Simulation summary

Calculations on BiPd2Te3 [P-3m1] with r2SCAN yield a volume of the unit cell of 308.2 Å³ and a number of atoms in the cell of 12.

Calculations on Cu₄Co [#12] with PBEsol yield a volume of the unit cell (Z = 2) of 111.4 Å³.

Calculations on Co2As2O7 [C2] with r2SCAN+U yield a volume of the unit cell (22 atoms) of 262.9 Å³.

With LDA, we obtain for ordered Sn₀.₅Ge₀.₅ [#194] a volume of the unit cell (4 atoms) of 91.52 Å³.

With r2SCAN, we obtain for HfZnN₂ [#141] a volume of the unit cell (16 atoms) of 181.4 Å³.

Calculations on CrK₂P₂ [#72] with r2SCAN yield a volume of the unit cell (Z = 4) of 544.4 Å³.

With PBEsol, we obtain for PdCoRuW [#47] a volume of the unit cell (4 atoms) of 53.16 Å³.

With MACE-MPA-0 (machine-learned potential), we obtain for Ge₆S₂Se₃Te [#10] a volume of the unit cell (Z = 1) of 270.3 Å³.